DFT results

Within r2SCAN+rVV10, CaYCuTe3 (P21/m) is found to have a vibrational contribution to the entropy at 50 K of 40.2 J/(mol K), a vibrational contribution to the entropy at 100 K of 106.8 J/(mol K), a vibrational contribution to the entropy at 200 K of 197.4 J/(mol K), a vibrational contribution to the entropy at 298 K of 254.4 J/(mol K), a vibrational contribution to the entropy at 600 K of 357.6 J/(mol K) and a vibrational contribution to the entropy at 1000 K of 433.8 J/(mol K).